## Zn$_2$TeSe (#160), nitrogen at the selenium position, Δμ at the growth limit of lowest defect ΔH$_f$
r2SCAN+rVV10 with HSE06 band edges results
formation energy for E$_F$ in the middle of the band gap: 1.61 eV

## Li2SnSe3 (Cc), F on Se's site, site 4a at 0.29 0.42 0.9, in the growth that favours it most
r2SCAN+rVV10 with HSE06 band edges results
formation energy for E$_F$ in the middle of the band gap: 1.26 eV

## BaCaMgSbP (#36), calcium vacancy defect, Δμ at the growth limit of lowest defect ΔH$_f$
r2SCAN+rVV10 with HSE06 band edges results
remark: further charges may be stable
formation energy for E$_F$ in the middle of the band gap: 2.73 eV

## Al$_6$Ge$_5$ (#167), carbon at the germanium position, growth environment most conducive to this defect, lattice site 12c (0, 0, 0.14)
r2SCAN with HSE06 band edges results
formation energy for E$_F$ in the middle of the band gap: 1.90 eV

## MgGeTeO$_6$ (#163), lithium at the magnesium position, in equilibrium with the host's decomposition products
r2SCAN with HSE06 band edges results
remark: further charges may be stable
formation energy for E$_F$ in the middle of the band gap: 1.30 eV

## 4H-SiC, phosphorus at the silicon position, Wyck. 2a, frac. coords. 0 0 0, most defect-favoring growth limit
r2SCAN with HSE06 band edges results
remark: further charges may be stable
formation energy for E$_F$ in the middle of the band gap: 0.19 eV

## BeCN2 (I-42d), Sc on Be's site, in equilibrium with the phases into which the crystal would decompose
r2SCAN with HSE06 band edges results
formation energy for E$_F$ in the middle of the band gap: 2.26 eV

## Ca2Sb2O7 (Imma), Ca on Sb's site, site 4d at 0.25 0.25 0.75, in the growth that favours it most
r2SCAN with HSE06 band edges results
remark: further charges may be stable
formation energy for E$_F$ in the middle of the band gap: 4.39 eV

## BaAsSe$_3$ (#14), hydrogen at an interstitial site, Δμ at the growth limit of lowest defect ΔH$_f$
r2SCAN+rVV10 with HSE06 band edges results
formation energy for E$_F$ in the middle of the band gap: 1.37 eV

## CdZnTe$_2$ (#156), nitrogen at the tellurium position, 1b site (1/3, 2/3, 0.85), under the growth conditions most favorable for the defect
r2SCAN+rVV10 with HSE06 band edges results
formation energy for E$_F$ in the middle of the band gap: 2.06 eV

## orthorhombic SnSe (#62), lithium at the tin position, Δμ at the growth limit of lowest defect ΔH$_f$
r2SCAN+rVV10 with HSE06 band edges results
formation energy for E$_F$ in the middle of the band gap: 0.30 eV

## Cu$_2$ZnGeTe$_3$S (#8), hydrogen at an interstitial site, Δμ at the growth limit of lowest defect ΔH$_f$
r2SCAN+rVV10 with HSE06 band edges results
formation energy for E$_F$ in the middle of the band gap: 1.69 eV

## AgZn2InTe4 (I-42m), Zn on Ag's site, in the growth that favours it most
r2SCAN+rVV10 with HSE06 band edges results
formation energy for E$_F$ in the middle of the band gap: 0.33 eV

## BiCuO$_2$ (#11), tin at the bismuth position, Δμ at the growth limit of lowest defect ΔH$_f$
r2SCAN+rVV10 with HSE06 band edges results
formation energy for E$_F$ in the middle of the band gap: 1.66 eV

## BeZnSn2As4 (I-4), Li on Zn's site, in the growth that favours it most
r2SCAN with HSE06 band edges results
formation energy for E$_F$ in the middle of the band gap: 0.24 eV

## Mg$_2$HgTe$_3$ (#9), magnesium self-interstitial, Δμ at the growth limit of lowest defect ΔH$_f$
r2SCAN+rVV10 with HSE06 band edges results
remark: further charges may be stable
formation energy for E$_F$ in the middle of the band gap: 1.30 eV